DFT (r2SCAN) gives intermetallic Sr3Ag2Ga4 [C2/m] an ε_2 at 3 eV excluding the intraband (Drude) term of 4.6 and an ε_2 at 5 eV excluding the intraband (Drude) term of 4.5.

DFT (r2SCAN) predicts that BaYGa [P4/nmm] has an ε_2 at 0.5 eV excluding the intraband (Drude) term of 18, an ε_2 at 0.75 eV excluding the intraband (Drude) term of 15, an ε_2 at 1 eV excluding the intraband (Drude) term of 23, an ε_2 at 1.25 eV excluding the intraband (Drude) term of 19, an ε_2 at 1.5 eV excluding the intraband (Drude) term of 15 and an ε_2 at 2 eV excluding the intraband (Drude) term of 21.

r2SCAN+rVV10 gives yttrium telluride (Y4Te3) [I-43d] an ε_2 at 0.5 eV excluding the intraband (Drude) term of 68, an ε_2 at 0.75 eV excluding the intraband (Drude) term of 87, an ε_2 at 1 eV excluding the intraband (Drude) term of 50, an ε_2 at 1.25 eV excluding the intraband (Drude) term of 30, an ε_2 at 1.5 eV excluding the intraband (Drude) term of 16 and an ε_2 at 2 eV excluding the intraband (Drude) term of 12.

DFT (r2SCAN) gives intermetallic Sr3Ni2Ir7 [R-3m] an ε_2 at 3 eV excluding the intraband (Drude) term of 11 and an ε_2 at 5 eV excluding the intraband (Drude) term of 6.5.

DFT (r2SCAN) predicts that tantalum nickel boride (Ta2Ni21B6) [Fm-3m] has an ε_2 at 0.5 eV excluding the intraband (Drude) term of 79, an ε_2 at 0.75 eV excluding the intraband (Drude) term of 60, an ε_2 at 1 eV excluding the intraband (Drude) term of 35, an ε_2 at 1.25 eV excluding the intraband (Drude) term of 28, an ε_2 at 1.5 eV excluding the intraband (Drude) term of 30 and an ε_2 at 2 eV excluding the intraband (Drude) term of 26.

DFT (r2SCAN) gives intermetallic Sc2Ni4Zn5 [Fmmm] an ε_2 at 3 eV excluding the intraband (Drude) term of 19 and an ε_2 at 5 eV excluding the intraband (Drude) term of 4.8.

DFT (r2SCAN) predicts that intermetallic Y2MgRh2 [C2/c] has an ε_2 at 0.5 eV excluding the intraband (Drude) term of 54, an ε_2 at 0.75 eV excluding the intraband (Drude) term of 42, an ε_2 at 1 eV excluding the intraband (Drude) term of 31, an ε_2 at 1.25 eV excluding the intraband (Drude) term of 25, an ε_2 at 1.5 eV excluding the intraband (Drude) term of 22 and an ε_2 at 2 eV excluding the intraband (Drude) term of 18.

r2SCAN+rVV10 predicts that indium zirconium selenide (InZr4Se8) [R-3m] has an ε_2 at 0.5 eV excluding the intraband (Drude) term of 11, an ε_2 at 0.75 eV excluding the intraband (Drude) term of 4.1, an ε_2 at 1 eV excluding the intraband (Drude) term of 2.9, an ε_2 at 1.25 eV excluding the intraband (Drude) term of 3.1, an ε_2 at 1.5 eV excluding the intraband (Drude) term of 3.5 and an ε_2 at 2 eV excluding the intraband (Drude) term of 8.5.

DFT (r2SCAN) predicts that intermetallic Y2Ni3PtGa4 [P-4m2] has an ε_2 at 0.5 eV excluding the intraband (Drude) term of 95, an ε_2 at 0.75 eV excluding the intraband (Drude) term of 61, an ε_2 at 1 eV excluding the intraband (Drude) term of 39, an ε_2 at 1.25 eV excluding the intraband (Drude) term of 24, an ε_2 at 1.5 eV excluding the intraband (Drude) term of 17 and an ε_2 at 2 eV excluding the intraband (Drude) term of 13.

DFT (r2SCAN) predicts that intermetallic LaPd7Bi2 [I4/mmm] has an ε_2 at 0.5 eV excluding the intraband (Drude) term of 39, an ε_2 at 0.75 eV excluding the intraband (Drude) term of 57, an ε_2 at 1 eV excluding the intraband (Drude) term of 31, an ε_2 at 1.25 eV excluding the intraband (Drude) term of 26, an ε_2 at 1.5 eV excluding the intraband (Drude) term of 21 and an ε_2 at 2 eV excluding the intraband (Drude) term of 23.

DFT (r2SCAN) predicts that Ba2MoN3 [Cmce] has an ε_2 at 0.5 eV excluding the intraband (Drude) term of 18, an ε_2 at 0.75 eV excluding the intraband (Drude) term of 10, an ε_2 at 1 eV excluding the intraband (Drude) term of 6.6, an ε_2 at 1.25 eV excluding the intraband (Drude) term of 7.4, an ε_2 at 1.5 eV excluding the intraband (Drude) term of 3.3 and an ε_2 at 2 eV excluding the intraband (Drude) term of 1.6.

DFT (r2SCAN) gives intermetallic Sr2Ag15Zn2 [R-3m] an ε_2 at 3 eV excluding the intraband (Drude) term of 1.9 and an ε_2 at 5 eV excluding the intraband (Drude) term of 3.8.

DFT (r2SCAN) predicts that intermetallic La3RhAg2 [Cmmm] has an ε_2 at 3 eV excluding the intraband (Drude) term of 11 and an ε_2 at 5 eV excluding the intraband (Drude) term of 6.4.

DFT (r2SCAN) predicts that MoCo8 [I4/mmm] has an ε_2 at 3 eV excluding the intraband (Drude) term of 23 and an ε_2 at 5 eV excluding the intraband (Drude) term of 5.8.

DFT (r2SCAN) gives scandium hafnium arsenide (Sc3Hf5As8) [R-3m] an ε_2 at 3 eV excluding the intraband (Drude) term of 10 and an ε_2 at 5 eV excluding the intraband (Drude) term of 11.

DFT (r2SCAN) gives intermetallic Rh2AuBi2 [P4/mbm] an ε_2 at 3 eV excluding the intraband (Drude) term of 19 and an ε_2 at 5 eV excluding the intraband (Drude) term of 9.5.

r2SCAN+rVV10 predicts that Ti2AsSe2 [R-3m] has an ε_2 at 0.5 eV excluding the intraband (Drude) term of 27, an ε_2 at 0.75 eV excluding the intraband (Drude) term of 26, an ε_2 at 1 eV excluding the intraband (Drude) term of 20, an ε_2 at 1.25 eV excluding the intraband (Drude) term of 12, an ε_2 at 1.5 eV excluding the intraband (Drude) term of 12 and an ε_2 at 2 eV excluding the intraband (Drude) term of 9.1.

DFT (r2SCAN) predicts that intermetallic CaZn10Ga2 [Fmmm] has an ε_2 at 0.5 eV excluding the intraband (Drude) term of 86, an ε_2 at 0.75 eV excluding the intraband (Drude) term of 101, an ε_2 at 1 eV excluding the intraband (Drude) term of 88, an ε_2 at 1.25 eV excluding the intraband (Drude) term of 72, an ε_2 at 1.5 eV excluding the intraband (Drude) term of 51 and an ε_2 at 2 eV excluding the intraband (Drude) term of 34.

DFT (r2SCAN) gives lanthanum magnesium antimonide (La6Mg23Sb) [Fm-3m] an ε_2 at 3 eV excluding the intraband (Drude) term of 9.6 and an ε_2 at 5 eV excluding the intraband (Drude) term of 2.9.

DFT (r2SCAN) gives Nb10Ge6S [P-31m] an ε_2 at 3 eV excluding the intraband (Drude) term of 16 and an ε_2 at 5 eV excluding the intraband (Drude) term of 13.

DFT (r2SCAN) predicts that FeCoIr2Be2Si2 [P-4m2] has an ε_2 at 0.5 eV excluding the intraband (Drude) term of 22, an ε_2 at 0.75 eV excluding the intraband (Drude) term of 16, an ε_2 at 1 eV excluding the intraband (Drude) term of 17, an ε_2 at 1.25 eV excluding the intraband (Drude) term of 16, an ε_2 at 1.5 eV excluding the intraband (Drude) term of 15 and an ε_2 at 2 eV excluding the intraband (Drude) term of 15.

DFT (r2SCAN) gives HfZr5Si4 [P4/m] an ε_2 at 0.5 eV excluding the intraband (Drude) term of 59, an ε_2 at 0.75 eV excluding the intraband (Drude) term of 36, an ε_2 at 1 eV excluding the intraband (Drude) term of 24, an ε_2 at 1.25 eV excluding the intraband (Drude) term of 19, an ε_2 at 1.5 eV excluding the intraband (Drude) term of 20 and an ε_2 at 2 eV excluding the intraband (Drude) term of 19.

DFT (r2SCAN) predicts that strontium erbium rhenium oxide (Sr2ErReO6) [Fm-3m] has an ε_2 at 3 eV excluding the intraband (Drude) term of 0.01 and an ε_2 at 5 eV excluding the intraband (Drude) term of 4.9.

DFT (r2SCAN) predicts that strontium nickel phosphide (Sr2Ni12P7) [P-6] has an ε_2 at 3 eV excluding the intraband (Drude) term of 8.0 and an ε_2 at 5 eV excluding the intraband (Drude) term of 6.6.

DFT (r2SCAN) predicts that intermetallic MgTiCu4Zn2 [P4/mmm] has an ε_2 at 0.5 eV excluding the intraband (Drude) term of 90, an ε_2 at 0.75 eV excluding the intraband (Drude) term of 38, an ε_2 at 1 eV excluding the intraband (Drude) term of 35, an ε_2 at 1.25 eV excluding the intraband (Drude) term of 24, an ε_2 at 1.5 eV excluding the intraband (Drude) term of 20 and an ε_2 at 2 eV excluding the intraband (Drude) term of 15.

DFT (r2SCAN) predicts that yttrium scandium hafnium arsenide (Y2ScHfAs4) [P2/m] has an ε_2 at 0.5 eV excluding the intraband (Drude) term of 2.3, an ε_2 at 0.75 eV excluding the intraband (Drude) term of 2.0, an ε_2 at 1 eV excluding the intraband (Drude) term of 3.8, an ε_2 at 1.25 eV excluding the intraband (Drude) term of 6.1, an ε_2 at 1.5 eV excluding the intraband (Drude) term of 6.9 and an ε_2 at 2 eV excluding the intraband (Drude) term of 8.8.

DFT (r2SCAN) predicts that CoPdGa2 [P4/mmm] has an ε_2 at 0.5 eV excluding the intraband (Drude) term of 25, an ε_2 at 0.75 eV excluding the intraband (Drude) term of 13, an ε_2 at 1 eV excluding the intraband (Drude) term of 13, an ε_2 at 1.25 eV excluding the intraband (Drude) term of 11, an ε_2 at 1.5 eV excluding the intraband (Drude) term of 9.9 and an ε_2 at 2 eV excluding the intraband (Drude) term of 10.

DFT (r2SCAN) predicts that intermetallic PrZn11 [I4_1/amd] has an ε_2 at 3 eV excluding the intraband (Drude) term of 20 and an ε_2 at 5 eV excluding the intraband (Drude) term of 4.8.

DFT (r2SCAN) predicts that scandium nickel germanide (ScNi3Ge2) [P6_3/mmc] has an ε_2 at 0.5 eV excluding the intraband (Drude) term of 82, an ε_2 at 0.75 eV excluding the intraband (Drude) term of 43, an ε_2 at 1 eV excluding the intraband (Drude) term of 35, an ε_2 at 1.25 eV excluding the intraband (Drude) term of 23, an ε_2 at 1.5 eV excluding the intraband (Drude) term of 17 and an ε_2 at 2 eV excluding the intraband (Drude) term of 13.

DFT (r2SCAN) predicts that intermetallic IrCuSn2 [P-3m1] has an ε_2 at 3 eV excluding the intraband (Drude) term of 11 and an ε_2 at 5 eV excluding the intraband (Drude) term of 8.7.

DFT (r2SCAN) predicts that δ-NiIn has an ε_2 at 3 eV excluding the intraband (Drude) term of 6.7 and an ε_2 at 5 eV excluding the intraband (Drude) term of 17.

DFT (r2SCAN) gives TaVMn2Fe2Ge2 [P-4m2] an ε_2 at 3 eV excluding the intraband (Drude) term of 16 and an ε_2 at 5 eV excluding the intraband (Drude) term of 10.